First-principles data

NaNiPaSe3 in Cmcm, #63
functional: r2SCAN meta-GGA
unit cell volume: 556.8 Å³
number of formula units Z: 4
volume per atom: 23.20 Å³

CsTbS2 in R-3m, #166
functional: r2SCAN meta-GGA
unit cell volume (hexagonal axes, 12 atoms): 352.1 Å³